At the PET-OMat-S (machine-learned potential) level, Co4NiPtAl6 in C2/m shows a unit cell volume of 295.0 Å³ and a number of atoms in the cell of 24.

At the r²SCAN level, Ti2CdSb3 in P-4m2 shows a unit cell volume of 129.7 Å³, a number of formula units Z of 1 and a volume per atom of 21.62 Å³.

At the r²SCAN level, Ca2Zr10Sb2N5 in I-4m2, tetragonal shows a volume of the conventional unit cell (Z = 2) of 718.2 Å³ and a volume per atom of 18.90 Å³.

At the PBEsol level, CdAgPO4 in Cmcm, orthorhombic shows a cell volume (28 atoms) of 346.2 Å³.